formula; method; remark; bulk static ε_zz of the film material (z along the film normal); optical permittivity ε_opt of the film material (bulk crystal, along the film normal)
cubic HfO₂(110) (distorted by relaxation) on top of cubic TiN(100); r2SCAN+rVV10; this method missed its lab check; 31.9; 4.93
P63/m Si3N4(0001) on Fm-3m NiSi2(111); r2SCAN+rVV10; this method missed its lab check; 7.77; 4.09